Rb$_4$AuO$_4$ in I4/m by r²SCAN => ΔE$_{hull}$ 54 meV per atom, E$_{coh}$ per atom 3.03 eV atom⁻¹, density 5.28 g/cm3, formation energy per atom including spin-orbit coupling -1.072 eV atom⁻¹
BaLaSb$_2$Se$_6$ in P2$_1$/c by r2SCAN+rVV10 => ΔE$_{hull}$ 0.0 meV per atom, E$_{coh}$ per atom 4.11 eV atom⁻¹, density 5.82 g/cm3, formation energy per atom including spin-orbit coupling -1.278 eV atom⁻¹
BaSrYNbO$_6$ in P$\bar{1}$ by r²SCAN => ΔE$_{hull}$ 13 meV per atom, E$_{coh}$ per atom 6.52 eV atom⁻¹, density 5.71 g/cm3
C14H20N2S2 in P-1 by r2SCAN+rVV10 => ΔE$_{hull}$ 142 meV per atom, E$_{coh}$ per atom 4.55 eV atom⁻¹, density 1.37 g/cm3
La$_2$ZnS$_4$ in Pnma by r2SCAN+rVV10 => ΔE$_{hull}$ 95 meV per atom, E$_{coh}$ per atom 5.20 eV atom⁻¹, density 4.11 g/cm3
BaSr$_2$Sb$_2$ in P$\bar{3}$m1 by r2SCAN+rVV10 => ΔE$_{hull}$ 7 meV per atom, E$_{coh}$ per atom 3.60 eV atom⁻¹, density 4.39 g/cm3, formation energy per atom including spin-orbit coupling -1.265 eV atom⁻¹
orthorhombic FeGaO$_3$ by r2SCAN+U => ΔE$_{hull}$ 10 meV per atom, density 5.51 g/cm3; vs experimental value: density = 5330 kg/m³
FrAtCl2 in R-3m by r2SCAN+rVV10 => ΔE$_{hull}$ 0.0 meV per atom, density 5.72 g/cm3, formation energy per atom including spin-orbit coupling -1.408 eV atom⁻¹
V$_4$O$_3$F$_9$ in P1 by r2SCAN+U => ΔE$_{hull}$ 3 meV per atom, density 3.52 g/cm3
X2-Er$_2$SiO$_5$ in C2/c by r²SCAN (remark: 4f levels left out) => ΔE$_{hull}$ 0.0 meV per atom, density 7.08 g/cm3; vs experimental value: density = 6.8 g/cm³
NH$_4$MnCl$_3$ in P2$_1$/c by r2SCAN+U+rVV10 => ΔE$_{hull}$ 0.0 meV per atom, density 2.25 g/cm3; vs experimental value: NH4MnCl3 (cubic perovskite, Pm-3m): density = 2.29 g/cm³ (298 K, pycnometry)
Ba2BiAmO6 in C2/m by r²SCAN => ΔE$_{hull}$ 0.0 meV per atom, E$_{coh}$ per atom 5.12 eV atom⁻¹, density 8.15 g/cm3, formation energy per atom including spin-orbit coupling -2.552 eV atom⁻¹
Cu2MgRh4S8 in R-3m by r²SCAN => ΔE$_{hull}$ 59 meV per atom, E$_{coh}$ per atom 4.30 eV atom⁻¹, density 5.49 g/cm3
TlCa2PuCl8 in P2/m by r2SCAN+rVV10 => ΔE$_{hull}$ 79 meV per atom, E$_{coh}$ per atom 4.13 eV atom⁻¹, density 3.77 g/cm3, formation energy per atom including spin-orbit coupling -2.355 eV atom⁻¹
KPtIO$_6$ in P312 by r²SCAN => ΔE$_{hull}$ 0.0 meV per atom, E$_{coh}$ per atom 3.54 eV atom⁻¹, density 5.42 g/cm3, formation energy per atom including spin-orbit coupling -0.782 eV atom⁻¹
KNa$_2$Mg$_2$H$_7$ in I4/mmm by r2SCAN+rVV10 => ΔE$_{hull}$ 14 meV per atom, E$_{coh}$ per atom 2.26 eV atom⁻¹, density 1.57 g/cm3